DFT results

With r2SCAN, we obtain for Cs3Rh2O4 [Cmcm] a hole effective mass along [001] of 1.6 m₀, a hole effective mass along [010] of 12 m₀ and a hole effective mass along [100] of 19 m₀. With r2SCAN, we obtain for Ca2WO5 [P21/c] a hole effective mass along [010] of 3.1 m₀, a hole effective mass at 9° from the normal to the bc plane of 6.3 m₀ and a hole eff. mass (9° from c) of 15 m₀. With r2SCAN+rVV10, we obtain for BaLaCuTeSe2 [Pnma] a hole effective mass along [010] of 1.1 m₀, a hole effective mass along [001] of 1.1 m₀ and a hole effective mass along [100] of 2.0 m₀. With r2SCAN+rVV10, we obtain for LiAgYCl5 [C2/c] a hole mass along an axis tilted 22° from [101] of 2.0 m₀, a hole mass along an axis tilted 5° from [10−1] of 8.0 m₀ and a hole effective mass along [010] of 19 m₀. With r2SCAN, we obtain for Tl2AgBiF6 [C2/m] a hole effective mass at 2° from the normal to the bc plane of 0.69 m₀, a hole eff. mass (2° from c) of 1.9 m₀ and a hole effective mass along [010] of 2.3 m₀. With r2SCAN+rVV10, we obtain for CsAgTcBr6 [P312] an effective mass of holes in the a–b plane of 20 m₀. With r2SCAN+rVV10, we obtain for C13H11Cl2NO2S [P-1] a mh* (10° from a) of 5.5 m₀ and a hole mass along an axis tilted 18° from [01−1] of 14 m₀. Calculations on Ge(NH3)2F4 [P21/c] with r2SCAN+rVV10 yield a hole mass along an axis tilted 7° from [101] of 3.0 m₀, a hole effective mass along [010] of 8.5 m₀ and a hole mass along an axis tilted 21° from [10−1] of 22 m₀. With r2SCAN+rVV10, we obtain for BaPa2S6 [P-31m] an effective mass of holes in the a–b plane of 0.78 m₀ and a hole effective mass along [001] of 1.4 m₀. With r2SCAN+rVV10, we obtain for C14H10N4O3 [P-1] a hole effective mass mh* at 8° from [010] of 2.2 m₀, a hole effective mass at 14° from the normal to the bc plane of 3.4 m₀ and an effective hole mass along the ab-plane normal of 44 m₀. With r2SCAN, we obtain for KAsP2O8 [R-3] an effective mass of holes in the a–b plane of 4.2 m₀ and a hole effective mass along [001] of 2.4 m₀. With r2SCAN+rVV10, we obtain for BaCdS2 [Pnma] a hole effective mass along [100] of 0.38 m₀, a hole effective mass along [001] of 4.4 m₀ and a hole effective mass along [010] of 4.7 m₀. Calculations on Ga2Se3 [P6122] with r2SCAN+rVV10 yield an effective mass of holes in the a–b plane of 2.1 m₀ and a hole effective mass along [001] of 0.46 m₀. Calculations on MgTa2Ir3Sb3 [Cc] with r2SCAN yield a hole eff. mass (5° from c) of 0.72 m₀, a hole effective mass at 5° from the normal to the bc plane of 5.9 m₀ and a hole effective mass along [010] of 7.9 m₀. With r2SCAN, we obtain for Ag3PdF6 [P21/c] a hole effective mass along [010] of 1.6 m₀, a mh* (19° from a) of 1.8 m₀ and a hole effective mass at 19° from the c* axis of 2.8 m₀. Calculations on boron fluoride oxide (BOF) [Cm] with r2SCAN+rVV10 yield a hole effective mass along [010] of 0.92 m₀ and a hole effective mass along [001] of 7.3 m₀.